Calculated properties

Y2ScMg [P4/mmm]; r²SCAN; spectral reflectance R(λ) at 450 nm: 52 %; spectral reflectance R(λ) at 550 nm: 51 %; spectral reflectance R(λ) at 633 nm: 47 %; spectral reflectance R(λ) at 650 nm: 48 %
Sc$_{6}$Cu$_{5}$Ga [Cmmm]; r²SCAN; spectral reflectance R(λ) at 450 nm: 35 %; spectral reflectance R(λ) at 550 nm: 38 %; spectral reflectance R(λ) at 633 nm: 43 %; spectral reflectance R(λ) at 650 nm: 44 %
La3Ga2Ge3 [I4cm]; r²SCAN; spectral reflectance R(λ) at 450 nm: 53 %; spectral reflectance R(λ) at 550 nm: 50 %; spectral reflectance R(λ) at 633 nm: 49 %; spectral reflectance R(λ) at 650 nm: 50 %
DyNi12B6 [R-3m]; r²SCAN; spectral reflectance R(λ) at 450 nm: 47 %; spectral reflectance R(λ) at 550 nm: 54 %; spectral reflectance R(λ) at 633 nm: 58 %; spectral reflectance R(λ) at 650 nm: 59 %
SrPd$_{9}$Ga$_{3}$ [C2/m]; r²SCAN; spectral reflectance R(λ) at 450 nm: 55 %; spectral reflectance R(λ) at 550 nm: 56 %; spectral reflectance R(λ) at 633 nm: 58 %; spectral reflectance R(λ) at 650 nm: 58 %
BaMg$_{2}$Ir$_{2}$ [I4/mmm]; r²SCAN; spectral reflectance R(λ) at 450 nm: 53 %; spectral reflectance R(λ) at 550 nm: 57 %; spectral reflectance R(λ) at 633 nm: 54 %; spectral reflectance R(λ) at 650 nm: 54 %
GaHf4S8 [F-43m]; r²SCAN; spectral reflectance R(λ) at 450 nm: 26 %; spectral reflectance R(λ) at 550 nm: 14 %; spectral reflectance R(λ) at 633 nm: 11 %; spectral reflectance R(λ) at 650 nm: 10 %
ZnGa$_{2}$Bi$_{2}$ [P4/mbm]; r²SCAN; spectral reflectance R(λ) at 450 nm: 82 %; spectral reflectance R(λ) at 550 nm: 85 %; spectral reflectance R(λ) at 633 nm: 86 %; spectral reflectance R(λ) at 650 nm: 86 %